Calculated properties

## Ag2H (silver hydride) (P-3m1)
DFT (r2SCAN) results
conventional cell volume: 37.72 Å³
number of atoms in the cell: 3

## V3AlO6F2 (Pmm2)
r2SCAN+U results
cell volume (Z = 1): 120.8 Å³

## C13H13NO3S (P21)
r2SCAN+rVV10 results
unit-cell volume: 593.3 Å³
number of formula units Z: 2

## intermetallic Ca2Ni2Zn15 (R-3m)
DFT (r2SCAN) results
volume of the unit cell (hexagonal axes): 870.4 Å³
number of atoms in the cell: 57

## Sn5SSe4 (Immm)
DFT-PBEsol results
unit cell volume: 516.2 Å³
number of formula units Z: 2

## Rb3Mg2Cl7 (rubidium magnesium chloride) (I4/mmm)
r2SCAN+rVV10 results
unit cell volume: 639.6 Å³
number of formula units Z: 2

## intermetallic ZrPtGa2 (Cmcm)
hybrid DFT (HSE06) results
unit-cell volume (16 atoms): 268.6 Å³

## CrLa2O2Cl4 (P-1)
r2SCAN+U results
volume of the conventional unit cell (18 atoms): 394.7 Å³

## Zr3Ti4N8 (zirconium titanium nitride) (R-3m)
DFT (r2SCAN) results
unit-cell volume (hexagonal axes, Z = 3): 499.1 Å³
volume per atom: 11.09 Å³

## Sr2AlTaO6 (strontium aluminum tantalum oxide) (I4/m)
PET-OMat-S (machine-learned potential) results
unit cell volume: 242.9 Å³
number of formula units Z: 2

## ordered AlP0.5As0.5 (P3m1)
SevenNet-0 (machine-learned potential) results
unit cell volume: 177.1 Å³
number of atoms in the cell: 8
volume per atom: 22.14 Å³

## La2SbO2 (I4/mmm)
DFT-PBE results
volume of the unit cell: 232.6 Å³
number of formula units Z: 2

## Cu3GaO3 (C2/m)
DFT (r2SCAN) results
unit-cell volume (Z = 12): 919.0 Å³
volume per atom: 10.94 Å³

## Y4AsBi3 (Cmmm)
PET-MAD-S 1.6 (machine-learned potential) results
cell volume (Z = 2): 475.8 Å³
volume per atom: 29.74 Å³

## intermetallic Hf5ScRu4Ga2 (I4/mmm)
DFT (r2SCAN) results
unit cell volume: 413.6 Å³
number of formula units Z: 2
volume per atom: 17.23 Å³

## intermetallic V3Al (P4/mmm)
DFT-PBEsol results
cell volume (4 atoms): 54.06 Å³
volume per atom: 13.51 Å³